CuPS3 (R-3) by r2SCAN+rVV10 => net magnetic moment of the monolayer 0.92 μB per formula unit, layer thickness d (between outermost atomic centres) 3.12 angstrom, monolayer strain on release from the crystal 0.0 %, center-to-center distance between adjacent layers in the bulk 6.37 angstrom, nearest atom-pair distance across the interlayer gap 3.79 angstrom
Cr6AlP (Pm-3) by PBEsol+DMFT => maximum long-time d-shell magnetic moment in the paramagnetic phase 0.111 μB, largest instantaneous d-shell magnetic moment 1.939 μB, quasiparticle mass renormalization 1.251
rock salt TbN, temp. 300 K by DFT-r2SCAN => cubic force at classical thermal amplitudes (% of harmonic) 12, % of heat-carrying phonon scattering from 4ph processes 14, Wigner coherence term as a percentage of total κ_L 1
w-BN by DFT-r2SCAN => percent expansion of the a axis for 1% volume expansion 0.33, axial strain ε_c (%) at a volume strain of 1% 0.33
HfZrCu (P4/mmm) by DFT-r2SCAN => Hf 5d orbital occupancy per atom 3.1, occupied Hf 5d band center relative to the Fermi level -1.85 eV, Zr 4d orbital occupancy per atom 3.2, occupied Zr 4d band center relative to the Fermi level -1.74 eV, Cu 3d orbital occupancy per atom 9.7, occupied Cu 3d band center relative to the Fermi level -3.52 eV
Au5Ge2Sb2 (C2/m) by DFT-r2SCAN => plasma frequency ω_p 4.56 eV, Fermi velocity v_F (rms) 6.73 ×10⁵ m/s, ρ·λ 17.0 ×10⁻¹⁶ Ω m², minimum plasma energy ħω_p 3.39 eV, largest principal plasma frequency 5.32 eV, electrical resistivity times electron mean free path (ρ·λ) for transport along the best axis 13.0 ×10⁻¹⁶ Ω m²
orthorhombic Sr2Sn(100)/orthorhombic SnWO4(010) junction by r2SCAN+rVV10 with HSE06 band edges => valence band offset (Sr2Sn relative to SnWO4) 1.45 eV, conduction band offset (Sr2Sn relative to SnWO4) 0.198 eV
Sr24CrHf5O36 (P-3) by r2SCAN0 => calculated electronic band gap 3.98 eV
Nb2Mn3Ru (P6_3/mmc) by DFT-r2SCAN => ρλ figure of merit along the worst transport axis 26.5 ×10⁻¹⁶ Ω m²
BaZn3F9 (P6/mmm) by DFT-r2SCAN => formation energy from the elements -2.69 eV per atom
TlGa(SeO4)2 (C2/m) by DFT-r2SCAN => first-neighbor distance r(Se–O) 1.62 angstrom, first-neighbor distance r(Ga–O) 1.94 angstrom, first-neighbor distance r(Tl–O) 2.92 angstrom
Cu2O (Imma) by r2SCAN with spin–orbit coupling (remark: The undoped crystal's own electrons and holes change the coefficient by 10 μV/K or more up to 10²⁰ per cm³ at 300 K, up to 10²¹ at 600 K and up to 10²¹ at 900 K, and the second set's often at heavier doping and lower temperature too. Those values, of which some even have their sign reversed, hang on the overlap, and on giving electrons and holes the same relaxation time. r2SCAN can close a real gap. HSE06 gives these bands a gap of 0.80 eV) => intrinsic electrical conductivity divided by the relaxation time at room temperature 2.1 ×10¹⁸ per Ω m s, intrinsic electrical conductivity divided by the relaxation time at 600 K 5.0 ×10¹⁸ per Ω m s, intrinsic electrical conductivity divided by the relaxation time at 900 K 8.6 ×10¹⁸ per Ω m s
Zr3Zn2In (P4/mmm) by DFT-PBEsol => atomic volume 18.9 Å3/atom
RbGdCl4 (P2/c) by r2SCAN+rVV10 shifted to the HSE06 gap => absorption threshold for vertical transitions at α = 1 μm⁻¹ 6.27 eV, calculated excess of the optical onset over the energy gap 0.17 eV, absorption threshold for vertical transitions at α = 10 μm⁻¹ 7.62 eV, α_direct at λ = 589 nm 0.00 per μm, ideal solar cell efficiency η (thickness L = 0.5 μm, direct absorption) 0.0 %
Sr2Rh2Cu (Immm) by DFT-r2SCAN => K_0 70 GPa
ordered Zr0.25Ti0.75Pd3 (P4/mmm) by DFT-r2SCAN => Im ε_inter at ħω = 3 eV 30, Im ε_inter at ħω = 5 eV 6.6
tetragonal V8N(100)/bixbyite Gd2O3(110) by r2SCAN+rVV10 with HSE06 band edges (remark: this method failed a lab check: a barrier's change between two metals on one substrate; 4f levels left out) => barrier height Φ_Bn 1.09 eV, barrier height Φ_Bp 4.30 eV
InAlCrF6 (C2) by r2SCAN+U shifted to the HSE06 gap => long-wavelength limit of the optical refractive index n_∞ 1.54, ε_∞ 2.38, real refractive index (589 nm) 1.56, zero-frequency electronic birefringence Δn(0) 0.020, birefringence at a wavelength of 589 nm 0.023, V_d 34
ordered NiGe0.5Si0.5 (Pmn2_1) by DFT-r2SCAN (remark: metallic, and in good metals electrons carry most of the heat) => electronic contribution to the thermal conductivity at room temperature (Wiedemann–Franz law) 68 W/m-K, Pugh ratio (K/G) 2.14, longitudinal sound velocity v_L 6.09 km/s, v_t 3.27 km/s, Debye sound velocity v_D 3.65 km/s, characteristic Debye temperature Θ 468 K, theoretical minimum κ_L 1.3 W/m-K
CrSeBr (Pmmn) by r2SCAN+rVV10 => mass density 4.94 g cm⁻³, energy relative to competing phases 9 meV per atom, atomization energy per atom 3.59 eV per atom
Zn4GeTe5 (P3m1), temperature: 300, mass of: Zn, mass: 9.0 by Boltzmann equation in r2SCAN+rVV10, with Zn's mass set to 9 => relative coherence contribution to the lattice thermal conductivity at room temperature (BTE, r2SCAN, one element's mass changed) 2.66 %, r2SCAN BTE 4ph share of heat-carrying phonon scattering at room temperature with mass substitution on one element 13.4 %, mean free path above which phonons carry half of the heat at room temperature (Boltzmann transport equation, r²SCAN, altered mass for one element) 30.2 nm, lattice thermal conductivity along the a axis at room temperature from the Boltzmann transport equation in r2SCAN with the atomic mass of one element changed 5.85 W/m-K, r2SCAN lattice thermal conductivity κ_lat in the b direction at room temperature from the Boltzmann transport equation with one element's mass altered 5.85 W/m-K, lattice thermal conductivity along the c axis at room temperature (BTE, r2SCAN, one element's mass modified) 2.43 W/m-K
C4H11NO2 (P2_1/c) by r2SCAN+rVV10 => zz component of the N electric-field-gradient tensor in its principal axis system -7.71 ×10²¹ V/m², EFG asymmetry parameter η at the N site 0.30, abs(C_Q) for N 3.81 MHz, highest ν_NQR(N) 3.14 MHz
ScPd4Sn (C2/m), 119Sn Mössbauer spectrum by DFT-r2SCAN => δ(Sn) relative to CaSnO3 or SnO2 1.54 mm/s, quadrupole splitting (QS) at the Sn site 0.61 mm/s, zz component of the Sn electric-field-gradient tensor in its principal axis system -7.17 ×10²¹ V/m², EFG asymmetry parameter η at the Sn site 0.37
IrPd3 (I4/mmm), (100) surface, 7.8 Å film by vdW-DF-cx (remark: doubtful: it includes the strain energy of another functional's geometry) => E_surf 2.40 J/m^2